{"formula": "Zn2PbSiP4", "sg": "I-4", "xc": "Boltzmann equation in the hybrid HSE06", "wave-like tunneling fraction of κL at 300 K from the Boltzmann transport equation with HSE06 [%]": 0.35, "κL,max/κL,min at 300 K (HSE06, BTE)": 1.17, "lattice thermal conductivity along the least conductive direction at 300 K (BTE, HSE06) [W m⁻¹ K⁻¹]": 16.79, "mean frequency-normalised phonon linewidth at 300 K from HSE06 Boltzmann transport [%]": 0.83, "HSE06 lattice thermal conductivity κ_lat at 300 K, averaged over x, y and z [W m⁻¹ K⁻¹]": 18.7}
{"formula": "Ca3AlN3", "sg": "P63/m", "xc": "Boltzmann equation in the hybrid HSE06", "wave-like tunneling fraction of κL at 300 K from the Boltzmann transport equation with HSE06 [%]": 4.89, "κL,max/κL,min at 300 K (HSE06, BTE)": 1.39, "lattice thermal conductivity along the least conductive direction at 300 K (BTE, HSE06) [W m⁻¹ K⁻¹]": 6.74, "mean frequency-normalised phonon linewidth at 300 K from HSE06 Boltzmann transport [%]": 1.53, "HSE06 lattice thermal conductivity κ_lat at 300 K, averaged over x, y and z [W m⁻¹ K⁻¹]": 7.62}